{"formula": "monoclinic Fe2CoB2", "sg": "P2/m", "xc": "HSE03", "remark": "doubtful: the cell isn't fully relaxed", "calculated E_gap [eV]": 0.00}
{"formula": "TaNiTe2", "sg": "Pmna", "case": "sheet, 1 layer", "xc": "rVV10", "calculated E_gap [eV]": 0.00}
{"formula": "K2CoCr4O14·2H2O", "sg": "P-1", "xc": "HSE06", "calculated E_gap [eV]": 2.95}
{"formula": "monoclinic Cd4SeTe3", "sg": "Pm", "xc": "LDA", "calculated E_gap [eV]": 0.28}